We ran r2SCAN+rVV10 on AlTeI (#166) and found that its net moment is 0.00 μB/formula unit.